Simulation summary

* TiV2N [P4/nmm]: r2SCAN electric field gradient Vzz at Ti -1.66 ×10²¹ V/m², Ti-site field-gradient asymmetry parameter 0.51, size of the Ti NMR quadrupolar coupling CQ 9.94 MHz, highest Ti NQR frequency 2.07 MHz, electric field gradient Vzz at N -1.08 ×10²¹ V/m², N-site field-gradient asymmetry parameter 0.24
* BaCu2Ga [P63/mmc]: r2SCAN electric field gradient Vzz at Ba -17.9 ×10²¹ V/m², Ba-site field-gradient asymmetry parameter 0.00, size of the Ba NMR quadrupolar coupling CQ 102 MHz, highest Ba NQR frequency 51.2 MHz, electric field gradient Vzz at Cu 6.31 ×10²¹ V/m², Cu-site field-gradient asymmetry parameter 0.00
* PuNiIr [Imma]: r2SCAN electric field gradient Vzz at Ni -2.40 ×10²¹ V/m², Ni-site field-gradient asymmetry parameter 0.78, size of the Ni NMR quadrupolar coupling CQ 9.39 MHz, highest Ni NQR frequency 5.15 MHz
* CsUBr5 [C2/c]: r²SCAN+U electric field gradient Vzz at Cs -2.78 ×10²¹ V/m², Cs-site field-gradient asymmetry parameter 0.54, size of the Cs NMR quadrupolar coupling CQ 0.230 MHz, highest Cs NQR frequency 0.048 MHz
* ZrRuPtIn [I-4m2]: r2SCAN electric field gradient Vzz at In 1.23 ×10²¹ V/m², In-site field-gradient asymmetry parameter 0.00, size of the In NMR quadrupolar coupling CQ 22.9 MHz, highest In NQR frequency 3.82 MHz
* Ba2CuNpS5 [Cmc21]: r²SCAN+rVV10 electric field gradient Vzz at Cu -1.99 ×10²¹ V/m², Cu-site field-gradient asymmetry parameter 0.54, size of the Cu NMR quadrupolar coupling CQ 10.6 MHz, highest Cu NQR frequency 5.55 MHz
* Nb2MnSi2 [C2/m]: r2SCAN electric field gradient Vzz at Mn -1.66 ×10²¹ V/m², Mn-site field-gradient asymmetry parameter 0.87, size of the Mn NMR quadrupolar coupling CQ 13.3 MHz, highest Mn NQR frequency 3.59 MHz
* Sr5Bi2Te2S6 [P-3m1]: r²SCAN+rVV10 electric field gradient Vzz at Bi 1.04 ×10²¹ V/m², Bi-site field-gradient asymmetry parameter 0.00, size of the Bi NMR quadrupolar coupling CQ 10.7 MHz, highest Bi NQR frequency 1.78 MHz, electric field gradient Vzz at Te -1.71 ×10²¹ V/m², Te-site field-gradient asymmetry parameter 0.00
* In2Hf3S6 [C2/m]: r2SCAN electric field gradient Vzz at In -21.2 ×10²¹ V/m², In-site field-gradient asymmetry parameter 0.20, size of the In NMR quadrupolar coupling CQ 396 MHz, highest In NQR frequency 65.7 MHz
* PtN2S2 [C2/m]: r²SCAN+rVV10 electric field gradient Vzz at N -11.5 ×10²¹ V/m², N-site field-gradient asymmetry parameter 0.01, size of the N NMR quadrupolar coupling CQ 5.67 MHz, highest N NQR frequency 4.26 MHz, electric field gradient Vzz at S -6.47 ×10²¹ V/m², S-site field-gradient asymmetry parameter 0.01
* Sn4TeS3 [Pm]: r²SCAN+rVV10 electric field gradient Vzz at Te 12.7 ×10²¹ V/m², Te-site field-gradient asymmetry parameter 0.70
* LaAg2Al [P63/mmc]: r2SCAN electric field gradient Vzz at La -2.44 ×10²¹ V/m², La-site field-gradient asymmetry parameter 0.00, size of the La NMR quadrupolar coupling CQ 12.2 MHz, highest La NQR frequency 2.61 MHz, electric field gradient Vzz at Ag 9.00 ×10²¹ V/m², Ag-site field-gradient asymmetry parameter 0.00
* FrFeI3 [C2/c]: r²SCAN+U+rVV10 electric field gradient Vzz at Fr 6.22 ×10²¹ V/m², Fr-site field-gradient asymmetry parameter 0.20, electric field gradient Vzz at Fe 18.4 ×10²¹ V/m², Fe-site field-gradient asymmetry parameter 0.14
* Ca2LaZn [I4/mmm]: r2SCAN electric field gradient Vzz at La 2.19 ×10²¹ V/m², La-site field-gradient asymmetry parameter 0.00, size of the La NMR quadrupolar coupling CQ 10.9 MHz, highest La NQR frequency 2.34 MHz, electric field gradient Vzz at Zn 0.70 ×10²¹ V/m², Zn-site field-gradient asymmetry parameter 0.00
* MoRu3Ga2 [P4/mmm]: r2SCAN electric field gradient Vzz at Mo 6.41 ×10²¹ V/m², Mo-site field-gradient asymmetry parameter 0.00, size of the Mo NMR quadrupolar coupling CQ 3.41 MHz, highest Mo NQR frequency 1.02 MHz, electric field gradient Vzz at Ga -0.87 ×10²¹ V/m², Ga-site field-gradient asymmetry parameter 0.00
* FrGaS2 [C2/c]: r²SCAN+rVV10 electric field gradient Vzz at Fr 15.5 ×10²¹ V/m², Fr-site field-gradient asymmetry parameter 0.16, electric field gradient Vzz at Ga -1.63 ×10²¹ V/m², Ga-site field-gradient asymmetry parameter 0.02, size of the Ga NMR quadrupolar coupling CQ 6.75 MHz, highest Ga NQR frequency 3.37 MHz
* V2CoIr5 [Pbam]: r2SCAN electric field gradient Vzz at V -0.67 ×10²¹ V/m², V-site field-gradient asymmetry parameter 0.61, size of the V NMR quadrupolar coupling CQ 0.843 MHz, highest V NQR frequency 0.174 MHz, electric field gradient Vzz at Co -1.52 ×10²¹ V/m²
* RbBiCdTe3 [P21/m]: r²SCAN+rVV10 electric field gradient Vzz at Rb -0.44 ×10²¹ V/m², Rb-site field-gradient asymmetry parameter 0.77, size of the Rb NMR quadrupolar coupling CQ 1.43 MHz, highest Rb NQR frequency 0.780 MHz, electric field gradient Vzz at Bi -10.8 ×10²¹ V/m², Bi-site field-gradient asymmetry parameter 0.02
* TaRuS4 [Amm2]: r²SCAN+rVV10 electric field gradient Vzz at Ru 1.88 ×10²¹ V/m², Ru-site field-gradient asymmetry parameter 0.99, size of the Ru NMR quadrupolar coupling CQ 20.9 MHz, highest Ru NQR frequency 5.55 MHz, electric field gradient Vzz at Ta -23.7 ×10²¹ V/m², Ta-site field-gradient asymmetry parameter 0.21
* K2AcSbTe4 [P2/m]: r²SCAN+rVV10 electric field gradient Vzz at Ac 7.85 ×10²¹ V/m², Ac-site field-gradient asymmetry parameter 0.76, electric field gradient Vzz at Sb -2.52 ×10²¹ V/m², Sb-site field-gradient asymmetry parameter 0.73, size of the Sb NMR quadrupolar coupling CQ 33.1 MHz, highest Sb NQR frequency 9.16 MHz
* LiTl2AgSe2 [Ibam]: r²SCAN+rVV10 electric field gradient Vzz at Li 0.023 ×10²¹ V/m², Li-site field-gradient asymmetry parameter 0.37, size of the Li NMR quadrupolar coupling CQ 0.022 MHz, highest Li NQR frequency 0.011 MHz, electric field gradient Vzz at Tl 4.32 ×10²¹ V/m², Tl-site field-gradient asymmetry parameter 0.27
* YSbSe3 [R-3]: r²SCAN+rVV10 electric field gradient Vzz at Y 1.17 ×10²¹ V/m², Y-site field-gradient asymmetry parameter 0.00, electric field gradient Vzz at Sb -0.76 ×10²¹ V/m², Sb-site field-gradient asymmetry parameter 0.00, size of the Sb NMR quadrupolar coupling CQ 9.91 MHz, highest Sb NQR frequency 2.97 MHz
* Y2Ir2Cu [C2/c]: r2SCAN electric field gradient Vzz at Y 7.92 ×10²¹ V/m², Y-site field-gradient asymmetry parameter 0.54, electric field gradient Vzz at Cu -3.99 ×10²¹ V/m², Cu-site field-gradient asymmetry parameter 0.39, size of the Cu NMR quadrupolar coupling CQ 21.2 MHz, highest Cu NQR frequency 10.9 MHz
* MoCr5Si2 [P-4m2]: r2SCAN electric field gradient Vzz at Mo 7.06 ×10²¹ V/m², Mo-site field-gradient asymmetry parameter 0.16, size of the Mo NMR quadrupolar coupling CQ 3.76 MHz, highest Mo NQR frequency 1.12 MHz, electric field gradient Vzz at Si -0.98 ×10²¹ V/m², Si-site field-gradient asymmetry parameter 0.19
* CeFeCl6 [C2/m]: r²SCAN+U+rVV10 electric field gradient Vzz at Fe 20.0 ×10²¹ V/m², Fe-site field-gradient asymmetry parameter 0.13
* Sc4Zr [I4/m]: r2SCAN electric field gradient Vzz at Sc 0.95 ×10²¹ V/m², Sc-site field-gradient asymmetry parameter 0.91, size of the Sc NMR quadrupolar coupling CQ 5.03 MHz, highest Sc NQR frequency 0.983 MHz, electric field gradient Vzz at Zr 1.29 ×10²¹ V/m², Zr-site field-gradient asymmetry parameter 0.00
* Ta5Zn [P4/mmm]: r2SCAN electric field gradient Vzz at Zn -0.55 ×10²¹ V/m², Zn-site field-gradient asymmetry parameter 0.00, size of the Zn NMR quadrupolar coupling CQ 1.64 MHz, highest Zn NQR frequency 0.491 MHz
* Ag2Ni2AsO6 [C2/m]: r²SCAN+U electric field gradient Vzz at As -7.68 ×10²¹ V/m², As-site field-gradient asymmetry parameter 0.30, size of the As NMR quadrupolar coupling CQ 57.7 MHz, highest As NQR frequency 29.3 MHz
* SrRuTaO6 [P312]: r2SCAN electric field gradient Vzz at Sr -3.53 ×10²¹ V/m², Sr-site field-gradient asymmetry parameter 0.01, size of the Sr NMR quadrupolar coupling CQ 26.0 MHz, highest Sr NQR frequency 4.34 MHz, electric field gradient Vzz at Ru -0.164 ×10²¹ V/m², Ru-site field-gradient asymmetry parameter 0.62
* Rb3P2Cl9 [P-3m1]: r²SCAN+rVV10 electric field gradient Vzz at P -2.94 ×10²¹ V/m², P-site field-gradient asymmetry parameter 0.00
* V2FePd [P4/mmm]: r2SCAN electric field gradient Vzz at Pd 3.25 ×10²¹ V/m², Pd-site field-gradient asymmetry parameter 0.00, size of the Pd NMR quadrupolar coupling CQ 51.9 MHz, highest Pd NQR frequency 15.6 MHz
* Zn2In2Ga15 [R-3m]: r2SCAN electric field gradient Vzz at Zn 4.36 ×10²¹ V/m², Zn-site field-gradient asymmetry parameter 0.00, size of the Zn NMR quadrupolar coupling CQ 12.9 MHz, highest Zn NQR frequency 3.86 MHz, electric field gradient Vzz at In -4.32 ×10²¹ V/m², In-site field-gradient asymmetry parameter 0.00